Simulation summary

crystal  symmetry  theory  result
Rb2KAlP2  Ibam, #72  r2SCAN+rVV10  elastic stiffness constant C44 10.7 GPa; elastic stiffness constant C55 17.7 GPa; elastic stiffness constant C66 10.4 GPa
Y6SnAs3S2  C2/m  r²SCAN  elastic stiffness constant C44 77.0 GPa; elastic stiffness constant C55 46.1 GPa; elastic stiffness constant C66 41.0 GPa; elastic stiffness constant C15 17.9 GPa; elastic stiffness constant C25 -9.2 GPa; elastic stiffness constant C35 -6.0 GPa
HfTiI6  C2/m, #12  r2SCAN+U+rVV10  elastic stiffness constant C44 4.9 GPa; elastic stiffness constant C55 5.2 GPa; elastic stiffness constant C66 8.6 GPa; elastic stiffness constant C15 -0.5 GPa; elastic stiffness constant C25 0.7 GPa; elastic stiffness constant C35 -0.1 GPa
Ta5VMo6  Immm, #71  r²SCAN  elastic stiffness constant C44 59.6 GPa; elastic stiffness constant C55 112 GPa; elastic stiffness constant C66 57.1 GPa
BiInAl2S6  C2/c, #15  r²SCAN  elastic stiffness constant C46 4.7 GPa
LaMg4Ru  Pmma, #51  r²SCAN  elastic stiffness constant C11 50.4 GPa; elastic stiffness constant C12 39.9 GPa; elastic stiffness constant C13 34.2 GPa; elastic stiffness constant C22 63.7 GPa; elastic stiffness constant C23 35.3 GPa; elastic stiffness constant C33 72.7 GPa
LuRhAl  Pnma  r²SCAN  elastic stiffness constant C11 168 GPa; elastic stiffness constant C12 110 GPa; elastic stiffness constant C13 79.6 GPa; elastic stiffness constant C22 156 GPa; elastic stiffness constant C23 115 GPa; elastic stiffness constant C33 184 GPa
Y4Ni2InGe4  C2/m, #12  r²SCAN  elastic stiffness constant C46 6.1 GPa